Computed values

## Sn3ZrS4Se4 (space group P3m1, trigonal), bismuth-for-sulfur substitution (BiS) (site 1 of 4), site fraction 1/12
BLYP results
remark: doubtful: the moment doesn't fit the electron count, so bands are partly filled on this k-mesh
net spin magnetic moment per cell: 0.746 Bohr magnetons
largest local spin magnetic moment μ_spin: 0.152 Bohr magnetons

## In2Sr (space group P63/mmc, hexagonal)
r²SCAN+rVV10 results
highest Drude plasma frequency along any direction: 1.77 eV
difference between the maximum and minimum plasma frequencies: 0.62 eV

## WH2 (space group P63mc, hexagonal)
r²SCAN results
net spin moment: 0.00 μB/atom

## Al6WCu (space group P4/mmm, tetragonal)
EAM (force field) results
remark: without LO-TO splitting
highest-frequency Γ mode without LO–TO splitting: 287 cm-1

## MnMg3Se4 (space group P-4m2, tetragonal)
r²SCAN+rVV10 results
ρ: 3.59 g/cc
E_compound − E_competing phases: 27 meV atom⁻¹
atomization energy per atom: 3.78 eV atom⁻¹

## AcI (space group P63/mmc)
r²SCAN results
ρ(300 K) for 8 nm × 8 nm wire from r2SCAN: 40.2 micro-ohm cm

## PbFCl-type lanthanum fluorosulfide, ε_biax = +3% in the (001) plane
LDA results
elastic strain energy: 15.33 meV atom⁻¹
mean in-plane stress σ∥ (positive = tensile): 4.264 GPa

## Au4Cs2SbP (space group I-4m2, tetragonal)
HSE results
calculated Eg: 1.81 eV

## RuLaGe (space group P4/nmm, tetragonal)
phonons alone in r²SCAN, at 300 K results
electron mean free path at 300 K: 2.5 nm

## scandium tantalate (space group I41md, tetragonal), (110) surface, t_film = 7.1 Å
GGA-PBEsol results
calculated Eg: 3.42 eV

## CaBr2O4 (space group Fddd, orthorhombic)
r²SCAN results
ρ: 4.02 g/cc
E_compound − E_competing phases: 221 meV atom⁻¹
atomization energy per atom: 3.09 eV atom⁻¹

## Nd3Pt3Bi4 (space group R3m)
r²SCAN results
ρ: 11.00 g/cc
D(EF): 0.734 per eV per atom

## phosphorus sesquisulfide (space group Pnma, orthorhombic)
r²SCAN+D4 results
net spin moment: 0.00 μB/atom

## Sn2Cu3Ag3 (space group Pmm2, orthorhombic), under biaxial strain of +2% in the (001) plane, other dimensions fixed
r²SCAN results
calculated Eg: 0.00 eV

## yttrium niobate (space group P2/c, monoclinic)
MACE-MPA-0+D3(BJ) (machine-learned potential) results
heat of formation: -3.31 eV atom⁻¹

## wurtzite AlSb (space group P63mc)
LDA results
remark: doubtful
static dielectric constant κ: 12.9
measured: AlSb (F-43m): static permittivity 11 (300 K)